First-principles data

At the rigid-ion Morse (force field) level, CaMgFe4O8 (R3m) shows a conventional cell volume (hexagonal axes) of 460.2 Å³, a number of atoms in the cell of 42 and a volume per atom of 10.96 Å³.
According to vdW-DF3-opt2, Ac2GeTe7 (Cmm2, #35) has a cell volume (Z = 2) of 659.6 Å³.
According to SevenNet-l3i5 (machine-learned potential), Sc2FeAl4Si2 (I4/mmm, #139) has a volume of the unit cell of 300.8 Å³, a number of formula units Z of 2 and a volume per atom of 16.71 Å³.
According to rigid-ion Morse (force field), alpha-cristobalite silica has a unit cell volume (Z = 4) of 159.3 Å³.
According to r2SCAN meta-GGA, ScVB4 (P6/mmm) has a volume of the conventional unit cell of 52.62 Å³ and a number of formula units Z of 1.
According to r2SCAN meta-GGA, Ti3MoNi2 (P4/mmm, #123) has a volume of the unit cell of 85.02 Å³ and a number of atoms in the cell of 6.
According to r2SCAN meta-GGA, KHf4Os3Au2 (P4/mmm, #123) has a cell volume of 193.3 Å³ and a number of formula units Z of 1.
According to r2SCAN meta-GGA, Zr4Al2CN (P-3m1, #164) has a unit cell volume of 135.0 Å³ and a number of atoms in the cell of 8.
According to r2SCAN meta-GGA, CsZn4As3 (P4/mmm, #123) has a volume of the unit cell (Z = 1) of 186.7 Å³.
According to DFT-LDA, hafnium silicate (F-43m, #216) has a unit-cell volume (24 atoms) of 546.7 Å³.
According to r2SCAN meta-GGA, BaSr2LaRuZnO8 (Amm2, #38) has a conventional cell volume (28 atoms) of 401.1 Å³ and a volume per atom of 14.33 Å³.
According to GFN1-xTB (tight binding), InGa3AlBP6 (P1) has a unit cell volume of 248.2 Å³ and a number of formula units Z of 1.
At the r2SCAN meta-GGA level, Ca4SiP4 (P-43n) shows a volume of the conventional unit cell of 1668 Å³, a number of formula units Z of 8 and a volume per atom of 23.16 Å³.
At the r2SCAN meta-GGA level, MoZn (Fd-3m, #227) shows a unit cell volume of 1392 Å³, a number of atoms in the cell of 96 and a volume per atom of 14.50 Å³.
According to DFT (PBEsol), In4Ga3Sb7 (R3m, #160) has a cell volume (hexagonal axes, 42 atoms) of 1345 Å³.
According to r2SCAN meta-GGA, Sr5LaAlHf3Ge2O18 (Cm, #8) has a cell volume V of 736.8 Å³ and a number of formula units Z of 2.